## Fe₃Cr₂Si₃O₁₂ (Cc, No. 9)
r2SCAN+U results
O 2p electron count per atom (filled states): 5.1
O 2p-band center vs. VBM (occupied states): -4.27 eV

## Mg₅Zn₃Ta₄O₁₈ (P3, No. 143)
r²SCAN results
theoretical density: 6.79 g/cm^3
signed distance to the hull of all other phases (positive above): 17 meV/atom
E_coh: 6.00 eV per atom

## MgH₄O₂I₂ (C2/m, No. 12), Se_I defect, 1 out of 6
HSE results
computed largest energy gap near the Fermi level: 2.874 eV
computed occupied-unoccupied gap: 1.655 eV
total magnetic moment per cell: 1 Bohr magnetons
highest spin magnetic moment among all atomic sites: 0.663 Bohr magnetons

## Zr₆MnGa₂ (P6̄2m, No. 189)
r²SCAN results
Zr 4d PDOS at EF (states/eV/Zr atom): 1.15
Mn 3d PDOS at EF (states/eV/Mn atom): 0.65
Ga 4s PDOS at EF (states/eV/Ga atom): 0.023
Ga 4p PDOS at EF (states/eV/Ga atom): 0.38

## LaMgGeBr (R3̄m, No. 166)
r2SCAN+rVV10 shifted to the HSE06 gap results
refractive index for 589 nm light polarised normal to the c axis: 4.20
refractive index nc at 589 nm: 4.28

## ML PbI₂/Ta₂Se
r2SCAN+rVV10 results
work of adhesion W_adh for rigid separation: 0.236 J m⁻²
vertical separation dz at the interface: 3.466 Å
contact work function: 3.754 eV
VL shift on addition of the two-dimensional layer: 0.055 eV

## gallium vanadate (Cmcm, No. 63)
PET-OMAD-S (machine-learned potential) results
mean κ_lat (T = 300 K): 11.04 W m⁻¹ K⁻¹
orientation-averaged phonon thermal conductivity at 300 K for isotopically pure material: 11.11 W m⁻¹ K⁻¹

## Ni₈Rh₂Sn (C2/m, No. 12)
r²SCAN results
computed bandgap energy: 0.00 eV

## CsNiH₃ (P6₃/mmc, No. 194)
r²SCAN results
enthalpy of formation: -0.26 eV per atom

## half-Heusler HfNiSn (F-43m)
revPBE results
enthalpy of formation: -0.59 eV per atom

## Rb₂ScPaSe₄ (P2/m, No. 10)
r2SCAN+rVV10 results
Drude plasma energy ħΩ_p: 1.06 eV
root-mean-square Fermi velocity: 1.88 ×10⁵ m/s
ρ0 × λ: 84.8 ×10⁻¹⁶ Ω m²
lowest free-carrier plasma energy: 0.13 eV
largest intraband plasma frequency: 1.52 eV
ρλ along the most favorable axis: 44.7 ×10⁻¹⁶ Ω m²

## Ag2InGaTe4 (I-4), (101) surface, ending in Te over In, from the bulk band edges
HSE results
surface EA: 4.29 eV

## MgAl2O4 spinel (Fd-3m)
r²SCAN results
average linear CTE at 100 K: 0.7 10⁻⁶/K
average linear CTE at 200 K: 3.6 10⁻⁶/K
average linear CTE at 300 K: 5.7 10⁻⁶/K
average linear CTE at 400 K: 6.9 10⁻⁶/K
average linear CTE at 500 K: 7.5 10⁻⁶/K
average linear CTE at 700 K: 8.2 10⁻⁶/K
experiment: linear thermal expansion coefficient 7.6 10⁻⁶/K (cubic, 298 K)

## Na₂AuNpO₆ (C2/m, No. 12)
r²SCAN results
E_hull: 31 meV/atom
E_coh: 4.59 eV per atom
theoretical density: 6.75 g/cm^3
heat of formation with spin-orbit effects included: -1.943 eV per atom

## anti-CdI2-type tantalum hemicarbide
PBEsol + SOC results
plasma frequency: 2.5 eV
vF,rms: 0.40 ×10⁶ m/s
ω_log: 20 meV
ħω̄_2: 36 meV
λ⟨(ħω)²⟩: 210 meV²
λ-weighted median phonon energy: 18 meV

## (101̄)-oriented Cs₂RbFe(CN)₆ surface (P2₁/c, No. 14), top layer N, then C, N and N, from the bulk band edges
HSE results
surface EA: 4.87 eV

## CdAl₄P₄Se (R3m, No. 160), at T = 300 K
r²SCAN results
phonon frequency below which 50% of the heat is carried: 112 cm-1
phonon frequency below which 90% of the heat is carried: 240 cm-1

## Ti₄Be₂ZnB₄ (Cmmm, No. 65)
r2SCAN with the coupling to phonons results
electronic specific heat coefficient γ calculated with r2SCAN: 9.76 mJ/(mol K²)

## Ba2VSe5 (Cm)
r2SCAN+rVV10 results
CIELAB lightness L*: 64
CIE 1976 a* coordinate: -6
b* value: 1
metric chroma C*ab: 6

## beta-arsenic tritelluride (R3̄m, No. 166), +1.6% biaxial strain parallel to (0001)
r2SCAN+D3(BJ) results
softest optical mode frequency at q = 0 (negative if unstable): -49.30 cm-1

## Hf2W3Mn (R-3m), on the lattice of Hf2Cr3Mn
r²SCAN results
softest optical mode frequency at q = 0 (negative if unstable): 143.3 cm-1

## Ti₂Se (P6₃/mmc, No. 194), at the lattice parameters of Hf₂Se
r²SCAN results
elastic tensor component C33: 151.8 GPa
elastic tensor component C44: 48.74 GPa
isotropic Poisson ratio (VRH): 0.160
vL (polycrystal): 4.893 km s⁻¹
transverse sound velocity vt of the polycrystalline aggregate: 3.114 km s⁻¹
Debye characteristic temperature from elastic data: 370.1 K

## orthorhombic BiSbSe₃ (Pnma, No. 62), V_Bi defect, at the chemical potential limit most favorable to the defect
r2SCAN+rVV10 with HSE06 band edges results
remark: further charges may be stable
formation energy in the +1 charge state with the Fermi level at the valence band maximum: 0.36 eV
formation energy in the 0 charge state with the Fermi level at the valence band maximum: 1.54 eV
formation energy in the -1 charge state with the Fermi level at the valence band maximum: 1.78 eV
formation energy in the -2 charge state with the Fermi level at the valence band maximum: 2.76 eV
formation energy in the -3 charge state with the Fermi level at the valence band maximum: 3.04 eV

## PbMg₃Br₈ (R3̄m, No. 166)
r2SCAN+rVV10 results
energy separation between the two highest valence bands: 0.86 eV